First-principles data

SrZnSnP₂O₈ (space group P-1), V_{O} defect, Wyckoff 2i, x = 0.17, y = 0.49, z = 0.39, growth conditions giving the defect its lowest formation energy by r2SCAN with HSE06 band edges (remark: further charges may be stable) => midgap formation energy 1.87 eV
C₁₀H₆N₂O₄ (space group P-1), V_{N} defect, Wyckoff 2i, x = 0.42, y = 0.03, z = 0.19, at equilibrium with the decomposition phases by r2SCAN+rVV10 with HSE06 band edges => midgap formation energy 1.11 eV